DFT results

Mn2SnSe4 in I-42m by GGA-PBEsol → magnetic moment 0.00 μB per formula unit
Zr5In4 in P4/mmm by r²SCAN (remark: the magnetic order is undecided) → total spin moment 1.3 μB per formula unit
CaAl2Ge2O8 in P-3, #147 by HSE → net moment 0.00 μB per formula unit
alpha-bismuth tetratitanate by r²SCAN → total magnetic moment 0.00 μB/formula unit
AgMnInSe3 in P1, #1 by LDA → net magnetic moment 0.00 μB/formula unit
Co4Ni in I4/m by HSE (remark: doubtful: the cell isn't fully relaxed) → net magnetic moment 8.66 μB/formula unit
Mn2Al2As in C2/m, #12 by r²SCAN → net moment per formula unit 0.00 μB
Lu2TaAlC2 in P6_3/mmc, #194 by r²SCAN → total spin moment 0.00 μB/formula unit
iron palladium in R-3m, #166 by vdW-DF → total magnetic moment 3.22 μB per formula unit
SrCu2O3 in Cmmm by r²SCAN → total magnetic moment 0.00 μB/formula unit
Na3Ni5O10Br2 in P1, #1 by r2SCAN+U (remark: the magnetic order is undecided) → net moment per formula unit 0.00 μB
LiMgPdGe in F-43m by r²SCAN → magnetic moment 0.00 μB/formula unit